crystal; space group; case; method; remark; E_form (E_F at midgap) [eV]
Ag2Al2Te3Se; C2, monoclinic; Si-on-Al substitution (Si_Al), at the allowed chemical potentials that minimize its formation energy; r²SCAN+rVV10 with HSE06 band edges; further charges may be stable; 0.81